DFT results

Cs4PbMg3F12 [R-3m] by r²SCAN → volume 18 Å³/atom
Ga2AlPAs2 [P3m1], +1.5% biaxial strain in the (0001) plane, other dimensions held by HSE06 → calculated band gap 1.8 eV
NiPd3Ge4 [Pm] by r²SCAN (remark: metallic, and in good metals electrons carry most of the heat) → bulk over shear modulus 2.53, longitudinal sound speed 4.87 km/s, transverse sound speed 2.48 km/s, mean sound speed 2.78 km/s, Debye temperature 332 K, minimum lattice thermal conductivity 0.88 W/(m K)
Au2MnSn [P4/mmm] by r²SCAN → volume 19 Å³/atom
HfAgSi [P-6m2] by PBEsol+SOC → volume 17 Å³/atom
Rb7NaZn2O6 [P-1] by r²SCAN → volume 21 Å³/atom
Mg6SeTe5 [R3] by PBEsol → volume 32 Å³/atom
Sr2BiInTe5 [Cmc21] by r²SCAN shifted to the HSE06 gap + SOC → refractive index at 589 nm (along a) 3.34, refractive index at 589 nm (along b) 3.87, refractive index at 589 nm (along c) 4.08